NiIrIn2 in P4/mmm was studied in r2SCAN meta-GGA, where its magnitude of C_Q(In) equals 47.8 MHz and its highest In NQR frequency equals 7.97 MHz.

KLaPdO3 in #12 was studied in r2SCAN meta-GGA, where its magnitude of C_Q(La) equals 27.3 MHz and its highest La NQR frequency equals 5.26 MHz.

Ba3MnGe2O8 in #164 was studied in r2SCAN+U, where its magnitude of C_Q(Ge) equals 32.3 MHz and its highest Ge NQR frequency equals 5.39 MHz.

Ge4Te2SeS in #42 was studied in r2SCAN+rVV10, where its magnitude of C_Q(S) equals 8.14 MHz and its highest S NQR frequency equals 4.13 MHz.